DFT results

Within PBEsol, Ag9Al5Si (space group R3) is found to have a unit cell volume (hexagonal axes, 45 atoms) of 783.0 Å³.

Within r2SCAN+D3(BJ), gray arsenic (space group R-3m) is found to have a unit cell volume (hexagonal axes, 6 atoms) of 129.6 Å³ and a volume per atom of 21.61 Å³.